Calculated properties

Ti5WZn2 (space group I4/mmm, No. 139) | vdW-DF3-opt1 | formation enthalpy: -0.13 eV/atom
Al2Te5 (space group Cmc21, No. 36) | rev-vdW-DF2 | formation enthalpy: -0.32 eV/atom
Al7N4Sb3 (space group R3m, No. 160) | r2SCAN+rVV10 (remark: doubtful: it includes the strain energy of another functional's geometry) | formation enthalpy: -0.74 eV/atom
MnAu2(CN)8·8H2O (space group P-1) | r2SCAN+rVV10 | formation enthalpy: -0.39 eV/atom
Sb4As2Se3 (space group C2/m, No. 12) | optB86b-vdW | formation enthalpy: -0.09 eV/atom
CsSrSb (space group P4/nmm, No. 129) | LDA (remark: doubtful: it includes the strain energy of another functional's geometry) | formation enthalpy: -0.94 eV/atom
LaAs3O9 (space group C2221, No. 20) | r²SCAN | formation enthalpy: -1.82 eV/atom
Nb3V3AlSn (space group R3) | optB86b-vdW | formation enthalpy: -0.11 eV/atom
Cs2Ba2US6 (space group C2/m, No. 12) | r2SCAN+rVV10 | formation enthalpy: -1.83 eV/atom
Sc6Cu2Ga3Sn (space group I4mm) | GGA-PBEsol | formation enthalpy: -0.52 eV/atom
SrY5In6 (space group Immm, No. 71) | r²SCAN | formation enthalpy: -0.58 eV/atom
SiBr2F10 (space group P21/c, No. 14) | r2SCAN+rVV10 | formation enthalpy: -1.90 eV/atom
HfZr5Ga3N3 (space group Cm, No. 8) | GAM | formation enthalpy: -0.83 eV/atom
VCr3Ga2C2 (space group P3m1, No. 156) | r²SCAN | formation enthalpy: -0.21 eV/atom
Ru2Ge3 (space group P-4c2) | r²SCAN | formation enthalpy: -0.31 eV/atom
Au2Al2SeS3 (space group C2) | GGA-PBEsol | formation enthalpy: -0.58 eV/atom
AgRu (space group R-3m, No. 166) | PET-OMat-S (machine-learned potential) | formation enthalpy: 0.55 eV/atom
NbW2S4Te2 (space group Cm, No. 8) | r2SCAN+rVV10 | formation enthalpy: -0.78 eV/atom
Fe9Ge (space group C2/m, No. 12) | r²SCAN | formation enthalpy: -0.05 eV/atom
NbPtMo2S8 (space group P-6m2, No. 187) | HSE06+D3(BJ) | formation enthalpy: -0.77 eV/atom
FrGaP (space group Immm, No. 71) | r2SCAN+rVV10 | formation enthalpy: -0.45 eV/atom
CuSnIrS4 (space group P4122, No. 91) | r2SCAN+rVV10 | formation enthalpy: -0.58 eV/atom
Ag3FeF8 (space group P1, No. 1) | r2SCAN+U | formation enthalpy: -1.68 eV/atom
LaNpO2Cl2 (space group P4mm, No. 99) | r²SCAN | formation enthalpy: -3.31 eV/atom